Calculated properties

Pd2Si (dipalladium silicide) (P-62m) / MACE-MPA-0 (machine-learned potential) / enthalpy of formation -0.7 eV per atom [observed: formation enthalpy = -240 kJ/mol, or -0.828 eV/atom (298 K)]
ordered In0.5Al0.5F3 (R-3) / r2SCAN / bulk/shear modulus ratio 0.78 / longitudinal sound velocity 4.36 km s⁻¹ / sound velocity vT (shear mode) 3.00 km s⁻¹ / Debye velocity 3.26 km s⁻¹ / ΘD 419 K / minimum lattice thermal conductivity 1.1 W/m-K
Sc2SnN (R-3m) / r2SCAN / density of states at the Fermi level 0.27 per eV per atom
ordered Ba0.5Ca0.5AuGa (P-3m1) / r2SCAN / reflectivity (450 nm) 62 % / reflectivity (550 nm) 67 % / reflectivity (633 nm) 57 % / reflectivity (650 nm) 57 %
KPt4O8 (C2/m), temperature: 300, mass of: K, mass: 1.0 / Boltzmann equation in the hybrid HSE06, with K's mass set to 1 / HSE06-BTE average phonon linewidth normalized by frequency at 300 K with mass substitution on one element 1.07 % / proportion of lattice thermal conductivity due to interband phonon tunnelling at 300 K (Boltzmann transport, HSE06, modified mass for one element) 0.39 % / four-phonon scattering fraction for heat-carrying phonons at 300 K (BTE, HSE06, one element's mass changed) 5.9 % / 50% heat accumulation mean free path Λ50 at 300 K from the Boltzmann transport equation (HSE06, mass substitution on one element) 183.7 nm
TiRuAl (Cmcm) / r2SCAN / real relative permittivity (n² − k²) at 633 nm 9.6 / imaginary part of the dielectric function at 633 nm 21
ZrSn2Se4 (Pbam) / HSE06 with spin–orbit coupling / undoped electrical conductivity over relaxation time at 600 K 0.00074 ×10¹⁸ per Ω m s / undoped electrical conductivity over relaxation time at 900 K 0.030 ×10¹⁸ per Ω m s
AuHf4S8 (F-43m) / r2SCAN / shortest Au–S distance 2.43 Å / shortest Hf–S distance 2.54 Å
KAgFe2Cl8 (P-3m1) / r2SCAN+U+rVV10 shifted to the HSE06 gap / lowest photon energy with direct absorption coefficient α_dir ≥ 1 μm⁻¹ 3.18 eV / calculated absorption edge offset above Eg 0.10 eV / lowest photon energy with direct absorption coefficient α_dir ≥ 10 μm⁻¹ 3.35 eV / direct contribution to the absorption coefficient at 589 nm 0.00 per μm / theoretical maximum power conversion efficiency of a 0.5 μm thick solar cell from direct absorption 2.9 %
Y6CTe3Se2 (C2/m) / r2SCAN+rVV10 / Im ε_inter at ħω = 0.5 eV 23 / Im ε_inter at ħω = 0.75 eV 8.0 / Im ε_inter at ħω = 1 eV 10 / Im ε_inter at ħω = 1.25 eV 8.3 / Im ε_inter at ħω = 1.5 eV 6.7 / Im ε_inter at ħω = 2 eV 5.2
SrNiPuO6 (C2/c), at 600 K / r2SCAN+U / phonon frequency below which 50% of the heat is carried 55 cm^-1 / phonon frequency below which 90% of the heat is carried 159 cm^-1
MnWO4 (manganese tungsten oxide) (P21/c) / r2SCAN+U / enthalpy of formation -2.2 eV per atom [observed: MnWO4 (monoclinic, P2/c): formation enthalpy = -1305 kJ/mol (298 K)]
InGaZnO4 (indium gallium zinc oxide) (P2/m), hafnium–vacancy complex (HfIn–VGa), an ordered alloy / PBE0 (remark: Hf_In–v_Ga(+3) can rearrange into a lower defect; the host may rearrange around Hf_In–v_Ga(+3); Hf_In–v_Ga(+2) can rearrange into a lower defect; the host may rearrange around Hf_In–v_Ga(+2); Hf_In–v_Ga can rearrange into a lower defect) / E(+3/+2) - E_VBM 0.87 eV
AuAg4In (P3m1) / r2SCAN / enthalpy of formation 0.0 eV per atom
Gd3BiO3(100) on an IrP3(110) substrate / r2SCAN+rVV10 with HSE06 band edges (remark: 4f levels left out) / Ev(film) - Ev(substrate) 0.388 eV / Ec(film) - Ec(substrate) 0.313 eV
KBa2BiI2 (P-3m1), neutral iodine vacancy defect (VI), I-rich / r2SCAN+rVV10 / ΔEf 3.8 eV
NpIBrF (R3m) / r2SCAN+rVV10 / principal EFG component Vzz at the I site 5.93 ×10²¹ V/m² / EFG asymmetry parameter η at the I site 0.00 / absolute value of the nuclear quadrupole coupling constant of iodine 98.7 MHz / highest I NQR frequency 29.6 MHz / principal EFG component Vzz at the Br site 2.81 ×10²¹ V/m² / EFG asymmetry parameter η at the Br site 0.00
PtAsBr (P42/mmc) / r2SCAN+rVV10 / density of states at the Fermi level 0.17 per eV per atom
P-6m2 NbN(10-10) on Pm-3m ScPt3(100) / r2SCAN+rVV10 / work of separation 3.31 J m⁻² / d_min (film–substrate) 2.04 Å / ΔΦ (film relative to the substrate) 0.80 eV
Ti3CrIr12 (P4/mmm) / r2SCAN / principal EFG component Vzz at the Cr site -0.96 ×10²¹ V/m² / EFG asymmetry parameter η at the Cr site 0.00 / absolute value of the nuclear quadrupole coupling constant of chromium 3.48 MHz / highest Cr NQR frequency 1.74 MHz
Sr2AuAs (Fm-3m), on the lattice of Ba2AuAs / PET-OMat-S (machine-learned potential) / wavenumber of the lowest-lying optical phonon at the Brillouin zone centre (negative if imaginary) 40.18 cm^-1
NaPrTe2 (Fd-3m), praseodymium vacancy defect (VPr) / r2SCAN+rVV10 with HSE06 band edges (remark: further charges may be stable; 4f levels left out) / E(+3/+2) - E_VBM 0.04 eV / E_CBM - E(+3/+2) 1.58 eV / E(+2/+1) - E_VBM 0.11 eV / E_CBM - E(+2/+1) 1.51 eV / E(+1/-2) - E_VBM 0.76 eV / E_CBM - E(+1/-2) 0.87 eV
GdInO3 (gadolinium indate) (P3m1), 1 + 1 superlattice / PBEsol+SOC / conduction-band effective mass 0.27 m0
BeSeO3·H2O (P212121), oxygen self-interstitial (O_i) / r2SCAN with HSE06 band edges (remark: further charges may be stable) / E(0/-2) - E_VBM 4.03 eV / E_CBM - E(0/-2) 2.55 eV
C7H8N2O3 (Pnma) / r2SCAN+rVV10 shifted to the HSE06 gap / refractive index na at 589 nm 2.28 / refractive index for 589 nm light polarised parallel to the b-axis 1.54 / refractive index along the c axis at 589 nm 2.71
amorphous O0.4545Si0.3636N0.1818, nitrogen self-interstitial (N_i), mean over sites / HSE06 (remark: this method missed its lab check in oxides; a learned potential made the glass; HSE06 spreads holes too much in silica; only 1 of 6 sites gave a value) / ε_vert(-2→-1) − E_VBM 1.26 eV / -2 → -1 charge transition level below the conduction band bottom, atoms fixed in the relaxed structure of charge state -2 4.07 eV
Hg2BrF3 (C2/m) / r2SCAN+rVV10 / mean atomic volume 18 Å^3/atom
Y4NiRu2 (R-3m) / r2SCAN / per-atom electron population of the occupied Y(4d) states 2.0 / DOS-weighted average of E − EF over occupied Y 4d states -1.71 eV / per-atom electron population of the occupied Ni(3d) states 8.9 / DOS-weighted average of E − EF over occupied Ni 3d states -1.48 eV / per-atom electron population of the occupied Ru(4d) states 7.6 / DOS-weighted average of E − EF over occupied Ru 4d states -1.55 eV
Ca3(BO3)2 (tricalcium borate) (R-3c), n-type conduction / HSE06 with spin–orbit coupling / maximum power factor per unit relaxation time (PF/τ) at 300 K 3.1 ×10¹⁰ W/(m K² s) / maximum power factor per unit relaxation time (PF/τ) at 600 K 8.6 ×10¹⁰ W/(m K² s) / maximum power factor per unit relaxation time (PF/τ) at 900 K 16 ×10¹⁰ W/(m K² s)
vertical MoSeTe/PtSTe heterostructure of monolayers / r2SCAN+rVV10 with HSE06 band edges / Ec(top layer) - Ec(bottom layer) 0.272 eV
Rb2Zn3PdF12 (R-3m) / r2SCAN shifted to the HSE06 gap / calculated absorption edge offset above Eg 0.14 eV / lowest photon energy with direct absorption coefficient α_dir ≥ 10 μm⁻¹ 3.72 eV / direct contribution to the absorption coefficient at 589 nm 0.00 per μm / theoretical maximum power conversion efficiency of a 0.5 μm thick solar cell from direct absorption 6.9 %
Cs2SrTiCl6 (Fm-3m) / HSE06 / largest unsigned sphere-projected magnetic moment among titanium sites 1.56 Bohr magnetons